Q: What does WC give for the LiPdH (110) surface in P4/mmm, tetragonal (21.4 Å thick layer) (remark: doubtful: it includes the strain energy of another functional's geometry)?
A: The surface energy per unit area is 1.09 J m-2.

Task: estimate the r²SCAN result for tulameenite (FePt2Cu).
Answer: N(EF) including spin-orbit coupling 0.54 per eV per atom and cohesive energy with SOC 4.97 eV atom⁻¹

Task: estimate the HSE result for the C24H20BNa (110) surface in I-42m, tetragonal (H-terminated, with C beneath, from the bulk band edges).
Answer: surface electron affinity 1.17 eV

Task: estimate the r²SCAN result for SrLaPt in P4/mmm, tetragonal.
Answer: Vzz(Sr) -10.5 ×10²¹ V/m², η of the EFG at Sr 0.00, absolute value of the nuclear quadrupole coupling constant of strontium 77.4 MHz, highest Sr NQR frequency 12.9 MHz, Vzz(La) 8.52 ×10²¹ V/m² and η of the EFG at La 0.00

Q: What does r²SCAN give for ordered Si0.875Sn0.125 in I-42m, tetragonal?
A: The atomic volume is 21.6 Å³ per atom.

Task: estimate the LDA result for LaInSe2 in R-3m, rhombohedral (in the YInSe2 lattice).
Answer: calculated lowest direct bandgap 0.757 eV

Q: What does r²SCAN give for Cs3AmSb2O6 in P-3m1, trigonal?
A: The shortest Sb–O distance is 1.94 Å, the shortest Am–O distance is 2.37 Å and the shortest Cs–O distance is 3.18 Å.

Q: What does r²SCAN give for La5Y3S8 in R-3m, rhombohedral?
A: The interband part of Im ε(ω) at a photon energy of 0.5 eV is 22, the interband part of Im ε(ω) at a photon energy of 0.75 eV is 7.1, the interband part of Im ε(ω) at a photon energy of 1 eV is 3.5, the interband part of Im ε(ω) at a photon energy of 1.25 eV is 2.2, the interband part of Im ε(ω) at a photon energy of 1.5 eV is 1.8 and the interband part of Im ε(ω) at a photon energy of 2 eV is 2.0.